bcc iron (space group Im-3m, cubic)
functional: SevenNet-l3i5 (machine-learned potential)
unit cell volume (2 atoms): 22.97 Å³

AlGaAsP (space group Pmm2)
functional: DFT (PBE)
volume of the unit cell (8 atoms): 177.5 Å³
volume per atom: 22.19 Å³

Pd2CuIn (space group I4/mmm)
functional: r2SCAN meta-GGA
cell volume V: 121.8 Å³
number of formula units Z: 2

chalcopyrite zinc germanium arsenide
functional: SevenNet-0 (machine-learned potential)
cell volume V (16 atoms): 376.7 Å³